Calculations on pyrochlore Ho2Pb2O7 with DFT (r2SCAN) yield a cell volume V (Z = 8) of 1201 Å³ and a volume per atom of 13.65 Å³.
Calculations on Cd4ZnS4Se (space group R3m) with r²SCAN+D4 yield a cell volume V (hexagonal axes, 30 atoms) of 736.8 Å³ and a volume per atom of 24.56 Å³.
Calculations on Cu2La4O4Se3 (space group Amm2) with r²SCAN+rVV10 yield a cell volume V of 502.8 Å³ and a number of atoms in the cell of 26.
With r²SCAN+rVV10, we obtain for PtTiF7 (space group C2/c) a cell volume V (72 atoms) of 936.7 Å³.
With DFT (r2SCAN), we obtain for gallium vanadate (space group C2221) a cell volume V (Z = 4) of 437.5 Å³.
With DFT (r2SCAN), we obtain for AlAuCs2As2 (space group P42/m) a cell volume V of 396.1 Å³ and a number of formula units Z of 2.
Calculations on Hg3SeTe2 (space group I-4m2) with DFT (LDA) yield a cell volume V (12 atoms) of 380.2 Å³ and a volume per atom of 31.68 Å³.
Calculations on sodium azide (space group R-3m) with r²SCAN+rVV10 yield a cell volume V (hexagonal axes, 12 atoms) of 166.5 Å³ and a volume per atom of 13.88 Å³.
Calculations on AsBi3P2 (space group Cm) with rVV10 yield a cell volume V of 353.7 Å³ and a number of atoms in the cell of 12.
Calculations on Al2Ag3Co3 (space group Fmmm) with EAM (force field) yield a cell volume V of 474.7 Å³ and a number of atoms in the cell of 32.
Calculations on Ag3CrTe4 (space group P-43m) with PET-OMat-S (machine-learned potential) yield a cell volume V of 280.8 Å³ and a number of atoms in the cell of 8.
Calculations on Mg2Ba2AsPO (space group Cmcm) with DFT-PBEsol yield a cell volume V of 631.3 Å³ and a number of atoms in the cell of 28.